BaPt4Al4 (I4/m) / r²SCAN / unit cell volume (18 atoms): 355.7 Å³
PrLuO3 (Pnma) / GGA-PBE / volume of the unit cell (20 atoms): 295.0 Å³
Mg4Cd2Te5Se (P1) / SevenNet-0 (machine-learned potential) / unit cell volume (Z = 1): 404.4 Å³
Ti2W7 (P-3m1) / GGA-PBEsol / cell volume: 139.9 Å³ / number of formula units Z: 1 / volume per atom: 15.54 Å³
alpha-NaSbS2 / r2SCAN+D4 / cell volume V (16 atoms): 381.0 Å³
Zr3Co2Cu3 (P-62m) / GGA-PBEsol / unit cell volume (Z = 1): 121.9 Å³
Tl5MnO4 (Pmn21) / PBE+U / unit cell volume: 523.0 Å³ / number of formula units Z: 2
GdAsO4 (Cmcm) / GGA-PBE / conventional cell volume: 374.9 Å³ / number of atoms in the cell: 24 / volume per atom: 15.62 Å³
ordered NbSe0.5S1.5 (P-3m1) / r2SCAN+rVV10 / volume of the conventional unit cell: 242.6 Å³ / number of atoms in the cell: 12
Ti3Mo2Si3 (Amm2) / r2SCAN+rVV10 / volume of the unit cell (Z = 4): 468.8 Å³
In3SnO6 (R-3) / r²SCAN / unit cell volume (hexagonal axes): 810.0 Å³ / number of atoms in the cell: 60
SrTi2HfO6 (P4/mmm) / MACE-MPA-0 (machine-learned potential) / cell volume V (Z = 1): 117.9 Å³
NaPt4B4 (I4/m) / GGA-PBE / conventional cell volume: 245.0 Å³ / number of atoms in the cell: 18
Au5Zn4Al (P4/mmm) / PET-OMAD-S (machine-learned potential) / cell volume V (10 atoms): 154.1 Å³ / volume per atom: 15.41 Å³
YZrCo8B2 (Cmmm) / r²SCAN / conventional cell volume (24 atoms): 288.2 Å³
Bi2Se3 (R-3m) / PET-OMat-S (machine-learned potential) / unit cell volume (hexagonal axes): 421.8 Å³ / number of formula units Z: 3